{"compound": "FeIr3", "space_group": "Pm-3m", "method": "r2SCAN", "d ln μ/d ln V of the magnetic moment μ": 0.81, "bulk modulus (K) [GPa]": 305}
{"compound": "YInCl₆", "space_group": "C2", "method": "HLE17", "median optical transition energy E_med [eV]": 9.546}